First-principles data

[r²SCAN+rVV10 with HSE06 band edges] AlB2-type YSi2(11-20) on top of TaVO5(010) (remark: this method failed a lab check: a barrier's change between two metals on one substrate): electron barrier = 0.00 eV, hole barrier = 3.50 eV
[r²SCAN+rVV10 with HSE06 band edges] Ta(110) on top of Sr4P2O(101) (remark: this method failed a lab check: a barrier's change between two metals on one substrate): electron barrier = -0.101 eV, hole barrier = 2.01 eV
[r²SCAN with HSE06 band edges] ScAl3 on 6H-SiC(000-1) (remark: this method failed its lab check): electron barrier = 0.93 eV, hole barrier = 1.98 eV
[r²SCAN+rVV10 with HSE06 band edges] R-3m Bi(01-12) on I4/mmm Ba2ZrO4(001) (remark: this method failed a lab check: a barrier's change between two metals on one substrate): electron barrier = 2.36 eV, hole barrier = 2.25 eV